| formula | space group | system | theory | result | experiment |
|---|---|---|---|---|---|
| AsTe | Fm-3m, no. 225 | neutral vacancy on the Te sublattice, Te-rich | r2SCAN+rVV10 | E_f (unrelaxed) 1.56 eV | - |
| rutile MgF2 | - | started as rutile | evGW0@r2SCAN | computed energy gap 12.4 eV | band gap = 12.2 eV |